Compound & Symmetry & Method & Result \\
\hline
Ni2Be3Ge & P-3m1 & r2SCAN & unit cell volume 58.68 Å³; number of formula units Z 1; volume per atom 9.780 Å³ \\
AlB2-type Al2Th & - & r2SCAN & unit cell volume 70.35 Å³; number of formula units Z 1 \\
ordered MgSn0.75Ge0.25As2 & #1 & PBEsol & unit cell volume (16 atoms) 429.5 Å³ \\
Ba6Si2OS & P21/c & r²SCAN+rVV10 & unit cell volume 688.4 Å³; number of atoms in the cell 20 \\
HfCe3O8 & #123 & PBEsol & unit cell volume (Z = 1) 149.2 Å³ \\
GaAlZnSe2Te2 & #5 & PBEsol & unit cell volume 375.4 Å³; number of atoms in the cell 14 \\
ThMnNa2Se4 & #10 & r²SCAN+rVV10 & unit cell volume (Z = 1) 199.4 Å³ \\
Sn4SSe3 & #123 & r2SCAN & unit cell volume 212.9 Å³; number of formula units Z 1; volume per atom 26.61 Å³ \\
Bi2ZnSrBa & #36 & PET-OMat-S+D3(BJ) (machine-learned potential) & unit cell volume (20 atoms) 692.2 Å³ \\
Rb3CaCd2F9 & P-3m1 & r2SCAN & unit cell volume (15 atoms) 260.1 Å³ \\
Zn2LaGe2 & #12 & PBEsol & unit cell volume (Z = 2) 192.6 Å³; volume per atom 19.26 Å³ \\
Ta8CsSi8N20 & #187 & r²SCAN+rVV10 & unit cell volume 466.2 Å³; number of atoms in the cell 37 \\
SnZnF6 & #148 & r2SCAN & unit cell volume (hexagonal axes) 318.8 Å³; number of atoms in the cell 24 \\
Ta3B4 & #71 & r²SCAN+SOC & unit cell volume 144.1 Å³; number of formula units Z 2; volume per atom 10.29 Å³ \\
Mg3SSeTe & P3m1 & PBE & unit cell volume (Z = 1) 167.1 Å³; volume per atom 27.84 Å³ \\
GaAl5Y2N8 & #123 & PBEsol & unit cell volume 165.7 Å³; number of formula units Z 1 \\
V3S4 & #176 & PBE & unit cell volume (14 atoms) 232.2 Å³; volume per atom 16.59 Å³ \\
TaNb3Bi4 & Pmm2 & PBE & unit cell volume 185.5 Å³; number of formula units Z 1 \\
Hf8Ni9Sn8 & P-4m2 & r2SCAN & unit cell volume 453.5 Å³; number of atoms in the cell 25; volume per atom 18.14 Å³ \\
Rb2KMg3H9 & R-3m & r2SCAN & unit cell volume (hexagonal axes, 45 atoms) 664.2 Å³; volume per atom 14.76 Å³ \\
Ca2Rh5InB2 & P4/mbm & r2SCAN & unit cell volume 292.0 Å³; number of formula units Z 2; volume per atom 14.60 Å³ \\
AlAgLi2 & #216 & rev-vdW-DF2 & unit cell volume (Z = 4) 250.0 Å³ \\
olivine FeMnSiO4 & - & r²SCAN+U & unit cell volume 315.8 Å³; number of atoms in the cell 28; volume per atom 11.28 Å³ \\
PtSrBa & #156 & SevenNet-0 (machine-learned potential) & unit cell volume 140.7 Å³; number of atoms in the cell 3 \\
Hf4GeC2Bi & #187 & r2SCAN & unit cell volume 135.8 Å³; number of formula units Z 1; volume per atom 16.98 Å³ \\
Zr2MoNb2N5 & R3m & PBEsol & unit cell volume (hexagonal axes) 325.5 Å³; number of atoms in the cell 30 \\
Al10Cu2Co2Ir & #99 & PBEsol & unit cell volume 233.4 Å³; number of atoms in the cell 15 \\
Ni3Mo2P & #227 & r2SCAN & unit cell volume (96 atoms) 1292 Å³ \\
L12 TaIr3 & Pm-3m & vdW-DF2 & unit cell volume (4 atoms) 64.63 Å³ \\
Zn7Pt & #225 & r2SCAN & unit cell volume (Z = 4) 449.4 Å³ \\
Sn4RuMg & #140 & SevenNet-l3i5 (machine-learned potential) & unit cell volume 534.0 Å³; number of formula units Z 4 \\
Mo2Nb2S3Se5 & #8 & r²SCAN+D3(BJ) & unit cell volume 483.1 Å³; number of formula units Z 2 \\